First-principles data

When YCI (C2/m, no. 12) is calculated with DFT-LDA, the conventional cell volume (12 atoms) is 277.6 Å³.
When xenotime YPO4 (I41/amd) is calculated with DFT (PBEsol), the conventional cell volume (24 atoms) is 285.0 Å³ and the volume per atom is 11.87 Å³.
We ran DFT (PBEsol) on PdZrGe₂ (P4/nmm, no. 129) and found that its conventional cell volume (8 atoms) is 135.1 Å³ and its volume per atom is 16.89 Å³.
When Ce₂GeSi₃ (P6̄m2, no. 187) is calculated with DFT (PBE), the conventional cell volume (6 atoms) is 122.2 Å³ and the volume per atom is 20.37 Å³.
When HfZrNbN3 (P21/m) is calculated with revPBE, the conventional cell volume (Z = 2) is 141.5 Å³ and the volume per atom is 11.79 Å³.
We ran BLYP on MgSc2O4 (Fd-3m) and found that its conventional cell volume is 706.9 Å³, its number of formula units Z is 8 and its volume per atom is 12.62 Å³.
When NbTaLi₂O₆ (R3, no. 146) is calculated with DFT (PBEsol), the conventional cell volume (hexagonal axes) is 315.2 Å³, the number of formula units Z is 3 and the volume per atom is 10.51 Å³.
We ran DFT (PBEsol) on GaInHf₆N (P3m1, no. 156) and found that its conventional cell volume is 165.6 Å³ and its number of atoms in the cell is 9.